Computed values

hexagonal Cu6TaTi2(10-10) surface (P6/mmm), 12.6 Å thick layer | SG4 (remark: doubtful: it includes the strain energy of another functional's geometry) | surface formation energy: 2.45 J/m^2
amorphous Ge21In19Te60 | r2SCAN with HSE06's shift (remark: a learned potential made the glass) | refractive index at a wavelength of 1550 nm: 4.038
triclinic AuRuS2O8 (P-1) | r2SCAN | magnitude of e²qQ/h at the S site: 1.64 MHz | frequency of the uppermost S NQR line: 0.850 MHz
orthorhombic Al2ZnGeN4(230) surface (Pmn21) | r2SCAN | surface formation energy: 2.12 J/m^2
Ruddlesden-Popper barium orthostannate (I4/mmm) | r2SCAN | low-frequency dielectric constant: 17.4
monoclinic ZnMg2S3 (Cc) | ensemble Monte Carlo (on r2SCAN's valleys corrected by HSE06) | electron v_avg from x = 0 to 50 nm under an applied field of 100 kV/cm: 1.44 10⁷ cm/s | electron drift velocity at 100 kV/cm: 1.58 10⁷ cm/s
orthorhombic gallium tantalate (GaTaO4) (Pnc2) | SevenNet-l3i5 (machine-learned potential) | volume per atom: 11.0 Å³/atom
trigonal Sn2MnI6 (P-31m) | r2SCAN+U+rVV10 | iodine 5p band centre (filled states only, valence band top at zero): -2.31 eV